| formula | space group | system | functional | remark | formation energy [eV] |
|---|---|---|---|---|---|
| cesium copper tribromide (CsCuBr3) | I4/mmm | neutral Br monovacancy (VBr) (site 1 of 2), 30-atom supercell, elemental reference states | r²SCAN+D4 | doubtful: it includes the strain energy of another functional's geometry | 1.6 |
| Hf2Pd | Fd-3m | neutral Pd self-interstitial (Pd_i), Hf-rich limit, 24-atom supercell | PET-MAD-S 1.6 (machine-learned potential) | - | 1.7 |